Calculated properties

## LaBeB [P6₃/mmc]
r2SCAN results
bulk modulus: 82 GPa

## SrMg₂Ga₂N₄ [Cm]
r2SCAN results
density: 4.77 g/cm³
energy above competing phases: -27 meV/atom
cohesive energy: 4.17 eV/atom
lab value: SrMg2Ga2N4 (tetragonal, I4/m): density = 4.77 g/cm³ (173 K, calculated from X-ray cell)

## δ-Al₃Ni₂ [P-3m1]
LDA results
density of states within about 0.2 eV of the Fermi level: 0.251 states/eV per atom

## RhBO₃ [R-3c]
DD-r2SCANH with spin-orbit coupling results
excess of the least direct gap over the band gap by DD-r2SCANH: 0.03 eV